Simulation summary

| Formula | Method | Shortest distance across [Å] | Interface dipole [eV] |
|---|---|---|---|
| Fm3̄m YP(100) deposited on F4̄3m BeSe(100), fit 2 | r²SCAN+rVV10 | 2.07 | -1.26 |